First-principles data

CuSiP₂ [I-42d] by DFT-r2SCAN → energy of formation -0.2 eV per atom
HgPdTl₂F₆ [C2/m] by mBEEF (remark: doubtful: it includes the strain energy of another functional's geometry) → energy of formation -1.7 eV per atom
SnGa₃Ir₄Y₂ [P-4m2] by DFT-r2SCAN → energy of formation -0.7 eV per atom
In₂Ga₂P₃Bi [R3m] by AM05 (remark: doubtful: it includes the strain energy of another functional's geometry) → energy of formation -0.1 eV per atom
WVNaRb₄O₄F₈ [Cm] by r²SCAN+rVV10 → energy of formation -3.0 eV per atom
Mg2CdHg4Te7 [R3m] by r²SCAN+SOC (remark: doubtful: it includes the strain energy of another functional's geometry) → energy of formation -0.5 eV per atom
Cs₈OCl₃F₃ [R-3m] by r²SCAN+rVV10 → energy of formation -2.3 eV per atom
GeH4 [P212121] by r²SCAN+D4 → energy of formation 0.1 eV per atom
InTi₂C [R-3m] by DFT-r2SCAN → energy of formation -0.8 eV per atom
In₂CuIr₂CoTi₂ [P-4m2] by DFT-r2SCAN → energy of formation -0.5 eV per atom
NpK₃Se₄ [P2/c] by r²SCAN+rVV10 → energy of formation -1.4 eV per atom
BiY₅P₄ [R-3m] by DFT-r2SCAN → energy of formation -1.7 eV per atom